First-principles data

With PET-OMat-S (machine-learned potential), we obtain for Hf2Nb2Ga (I4/mmm) a lowest zone-centre optic mode frequency (negative when imaginary) of 79.75 cm-1.
Calculations on a vacant Se site in orthorhombic TlCuThSe3 (Cmcm) (at (0, 0.37, 0.57), Wyckoff 8f, defect E_form minimized over allowed chemical potentials) with r²SCAN+rVV10 with HSE06 band edges (remark: further charges may be stable) yield a formation energy in the +2 charge state with the Fermi level at the valence band maximum of 0.84 eV, a formation energy in the +1 charge state with the Fermi level at the valence band maximum of 1.80 eV, a formation energy in the 0 charge state with the Fermi level at the valence band maximum of 2.98 eV, a formation energy in the -1 charge state with the Fermi level at the valence band maximum of 5.08 eV, a formation energy in the -2 charge state with the Fermi level at the valence band maximum of 7.06 eV and a formation energy in the -3 charge state with the Fermi level at the valence band maximum of 9.45 eV.
Calculations on Na2CdSnS3Se (Cm) with HSE06 yield a ρ_calc of 3.375 g cm⁻³, a mean nearest-neighbour (NN) spacing of 2.523 angstrom, an a-axis lattice constant of 8.245 angstrom, a lattice constant b of 8.139 angstrom, a c of 7.774 angstrom and an angle between the a and c axes of the conventional cell of 121.5 degrees.
With r²SCANh, we obtain for CaSeO3 (P21/c) (-1.5% biaxial strain in the (010) plane) a theoretical Eg (direct) of 5.869 eV.